Calculated properties

PBE gives TiMoCo in Amm2 a unit-cell volume (24 atoms) of 349.7 Å³.
PBE predicts that HfZrGeTiO8 in I-4 has a cell volume of 258.4 Å³ and a number of formula units Z of 2.